Calculated properties

When trigonal Mo5W4 (space group P-3m1, #164) is calculated with OFR2, the conventional cell volume (9 atoms) is 140.3 Å³. We ran MACE-MPA-0 (machine-learned potential) on orthorhombic PdPt3Si4 (space group Amm2, #38) and found that its cell volume (16 atoms) is 229.7 Å³. We ran GGA-PBEsol on monoclinic ZnMnTe2 (space group Cm, #8) and found that its unit cell volume (8 atoms) is 228.7 Å³. We ran SCAN on pyrite-type silicon diarsenide (space group Pa-3, #205) and found that its unit-cell volume is 219.0 Å³ and its number of atoms in the cell is 12. When cubic triniobium tin (Nb3Sn) (space group Pm-3m, #221) is calculated with GGA-PBE, the unit cell volume (4 atoms) is 75.22 Å³. When hexagonal Y9C (space group P63/mmc, #194) is calculated with r²SCAN, the unit cell volume is 609.6 Å³ and the number of atoms in the cell is 20. When cubic LaMn7O12 is calculated with r²SCAN, the unit cell volume (Z = 2) is 414.8 Å³. When Bi8SeS5Te6 (space group Pm) is calculated with rev-vdW-DF2, the cell volume (20 atoms) is 608.5 Å³. We ran PBE+D3(BJ) on hexagonal zinc silicon nitride (ZnSiN2) (space group P-6m2, #187) and found that its unit-cell volume (4 atoms) is 46.19 Å³. When orthorhombic Sc2Pt2Si3 (space group Cmcm, #63) is calculated with r²SCAN, the volume of the conventional unit cell (Z = 4) is 459.2 Å³ and the volume per atom is 16.40 Å³. We ran PET-OMat-S (machine-learned potential) on ZrTaCSi (space group R3m) and found that its unit cell volume (hexagonal axes) is 181.7 Å³ and its number of formula units Z is 3. We ran HISS+SOC on BaMg4GeSi2 (space group P4/mmm) and found that its cell volume V (8 atoms) is 182.5 Å³ and its volume per atom is 22.81 Å³. When tetragonal MgZnC (space group P42/mmc, #131) is calculated with HSE, the unit cell volume is 73.82 Å³, the number of formula units Z is 2 and the volume per atom is 12.30 Å³. When tetragonal ZrAgZnC2 (space group I-4m2, #119) is calculated with r²SCAN, the unit cell volume is 189.1 Å³, the number of formula units Z is 2 and the volume per atom is 18.91 Å³. When monoclinic zirconium trisulfide (ZrS3) (space group P21/m, #11) is calculated with PBE+D3(BJ), the conventional cell volume (Z = 2) is 161.9 Å³. When hexagonal WMo2VSe8 (space group P-6m2, #187) is calculated with PBE+D3(BJ), the unit cell volume (Z = 1) is 235.0 Å³. When monoclinic Pd8Cu3 (space group C2/m, #12) is calculated with r²SCAN, the unit cell volume is 310.0 Å³, the number of atoms in the cell is 22 and the volume per atom is 14.09 Å³. We ran EAM (force field) on orthorhombic PdPtNi6 (space group Pmm2, #25) and found that its unit cell volume (Z = 1) is 93.74 Å³. We ran r²SCAN on half-Heusler CdCuSb and found that its volume of the conventional unit cell is 251.1 Å³ and its number of formula units Z is 4. When CsLiVO3 (space group Cmcm) is calculated with PBE+U, the unit-cell volume (24 atoms) is 417.6 Å³ and the volume per atom is 17.40 Å³. We ran SevenNet-0 (machine-learned potential) on Cs2SiF6 (space group Fm-3m) and found that its unit cell volume is 743.8 Å³ and its number of formula units Z is 4. When tetragonal KMnCl2F2 (space group P4/mmm, #123) is calculated with r2SCAN+U, the unit cell volume is 121.6 Å³, the number of atoms in the cell is 6 and the volume per atom is 20.26 Å³. When monoclinic ZnCd4Se2Te3 (space group Cm, #8) is calculated with PET-MAD-S 1.6 (machine-learned potential), the unit-cell volume (20 atoms) is 622.1 Å³. We ran GGA-PBE on β′-AgZn (space group Pm-3m, #221) and found that its conventional cell volume (Z = 1) is 32.27 Å³. We ran HISS on cubic TiGe (space group P213, #198) and found that its volume of the unit cell (8 atoms) is 127.1 Å³ and its volume per atom is 15.89 Å³. We ran r2SCAN+rVV10 on YI2F (space group Immm) and found that its volume of the unit cell is 270.3 Å³ and its number of atoms in the cell is 8. We ran BLYP on PbSiO3 (space group P2/c) and found that its unit cell volume is 988.2 Å³ and its number of atoms in the cell is 60. When KLiY2Ge2S6 (space group P21/m) is calculated with r2SCAN+rVV10, the cell volume V (24 atoms) is 552.0 Å³ and the volume per atom is 23.00 Å³. When B2 HfRu (space group Pm-3m, #221) is calculated with r²SCAN, the unit cell volume is 33.74 Å³ and the number of atoms in the cell is 2. When L10 FePd (space group P4/mmm) is calculated with MACE-MPA-0 (machine-learned potential), the volume of the conventional unit cell (Z = 1) is 28.05 Å³. When triclinic C17H23Cl2N3O2Zn (space group P1, #1) is calculated with r2SCAN+rVV10, the unit cell volume (48 atoms) is 453.1 Å³ and the volume per atom is 9.440 Å³. When HfMoN2 (space group P-6) is calculated with GGA-PBEsol, the volume of the conventional unit cell (12 atoms) is 136.2 Å³ and the volume per atom is 11.35 Å³.